Calculated properties

orthorhombic CrFr2S2 (space group Ibam, #72)
functional: r²SCAN with spin–orbit coupling
orbital magnetic moment of chromium with spins along the a axis: -0.042 Bohr magnetons

rhombohedral RhFrF6 (space group R-3, #148)
functional: r²SCAN with spin–orbit coupling
m_orb(F) for M ∥ c: 0.004 Bohr magnetons
orbital magnetic moment of rhodium with spins along the a axis: 0.144 Bohr magnetons

Li3GdAs2 (space group P-3m1)
functional: r²SCAN with spin–orbit coupling
orbital magnetic moment of gadolinium with spins along the a axis: 0.013 Bohr magnetons

hexagonal NiFeGe
functional: r²SCAN with spin–orbit coupling
m_orb(Ni) for M ∥ c: 0.006 Bohr magnetons
orbital magnetic moment of nickel with spins along the a axis: 0.003 Bohr magnetons

YCrIn5 (space group P4/mmm)
functional: r²SCAN with spin–orbit coupling
m_orb(Cr) for M ∥ c: -0.040 Bohr magnetons
orbital magnetic moment of chromium with spins along the a axis: -0.029 Bohr magnetons

hexagonal Fe3V2Si (space group P6_3/mmc, #194)
functional: r²SCAN with spin–orbit coupling
m_orb(V) for M ∥ c: -0.023 Bohr magnetons
orbital magnetic moment of vanadium with spins along the a axis: -0.020 Bohr magnetons

trigonal VTiGeN (space group P-3m1, #164)
functional: r²SCAN with spin–orbit coupling
m_orb(V) for M ∥ c: -0.011 Bohr magnetons
orbital magnetic moment of vanadium with spins along the a axis: -0.010 Bohr magnetons

tetragonal Pt2CoCr (space group P4/mmm, #123)
functional: r²SCAN with spin–orbit coupling
m_orb(Cr) for M ∥ c: 0.063 Bohr magnetons
m_orb(Co) for M ∥ c: 0.117 Bohr magnetons
orbital magnetic moment of chromium with spins along the a axis: 0.049 Bohr magnetons
orbital magnetic moment of platinum with spins along the a axis: 0.058 Bohr magnetons

hexagonal PdMnGe (space group P-62m, #189)
functional: r²SCAN with spin–orbit coupling
orbital magnetic moment of palladium with spins along the a axis: 0.003 Bohr magnetons

Fe2NiCuN (space group P4/mmm)
functional: r²SCAN with spin–orbit coupling
m_orb(Ni) for M ∥ c: 0.037 Bohr magnetons
m_orb(Cu) for M ∥ c: 0.004 Bohr magnetons
m_orb(N) for M ∥ c: 0.002 Bohr magnetons
orbital magnetic moment of nickel with spins along [110]: 0.010 Bohr magnetons

monoclinic VMnSe4 (space group C2/m, #12)
functional: r²SCAN with spin–orbit coupling
orbital magnetic moment of vanadium with spins along the b axis: -0.024 Bohr magnetons

cubic RuFe2Nb (space group F-43m, #216)
functional: r²SCAN with spin–orbit coupling
orbital magnetic moment of niobium with spins along the a axis: -0.011 Bohr magnetons
orbital magnetic moment of ruthenium with spins along the a axis: 0.021 Bohr magnetons

Ti3Au4In (space group P4/mmm)
functional: r²SCAN with spin–orbit coupling
m_orb(Au) for M ∥ c: 0.004 Bohr magnetons
orbital magnetic moment of gold with spins along the a axis: -0.002 Bohr magnetons

cubic WGdBaKO6 (space group F-43m, #216)
functional: r²SCAN with spin–orbit coupling
orbital magnetic moment of gadolinium with spins along the a axis: 0.012 Bohr magnetons

tetragonal FeFr2F6 (space group I4/mmm, #139)
functional: r²SCAN with spin–orbit coupling
orbital magnetic moment of iron with spins along the a axis: -0.001 Bohr magnetons

tetragonal Zn2CuNi9 (space group P4/mmm, #123)
functional: r²SCAN with spin–orbit coupling
m_orb(Cu) for M ∥ c: 0.004 Bohr magnetons
orbital magnetic moment of copper with spins along the a axis: 0.005 Bohr magnetons